Computed values

Cu2AsCl (space group P3m1, #156)
functional: PBEsol
unit cell volume (4 atoms): 66.21 Å³

V2AlAs3 (space group P63/mcm, #193)
functional: r2SCAN+rVV10
unit cell volume: 205.6 Å³
number of formula units Z: 2

Y3Ni (space group Pnma, #62)
functional: PBEsol
cell volume (16 atoms): 401.9 Å³
volume per atom: 25.12 Å³

thulium orthoferrite (space group Pnma, #62)
functional: revPBE
unit-cell volume (Z = 4): 227.8 Å³

molybdenum monocarbide (space group P63/mmc, #194)
functional: PBE
cell volume: 41.94 Å³
number of formula units Z: 2

RuCu3 (space group P4/mmm, #123)
functional: LDA
unit-cell volume: 46.55 Å³
number of atoms in the cell: 4

VZrTi2Si8 (space group Amm2, #38)
functional: PET-MAD-S 1.6 (machine-learned potential)
unit cell volume (24 atoms): 346.0 Å³

RbAu4In2 (space group I4/mcm, #140)
functional: PBEsol
volume of the conventional unit cell: 644.8 Å³
number of formula units Z: 4
volume per atom: 23.03 Å³

Ti3MoZn2 (space group Cmmm, #65)
functional: r²SCAN
unit cell volume: 185.7 Å³
number of atoms in the cell: 12

WMo3Se2S6 (space group P3m1, #156)
functional: HSE06+D3
volume of the unit cell (12 atoms): 206.3 Å³

Si5As3H (space group P21/m, #11)
functional: r2SCAN+rVV10
volume of the conventional unit cell: 380.7 Å³
number of atoms in the cell: 18
volume per atom: 21.15 Å³

Cs3BiS3 (space group P213, #198)
functional: r²SCAN
unit cell volume: 1119 Å³
number of atoms in the cell: 28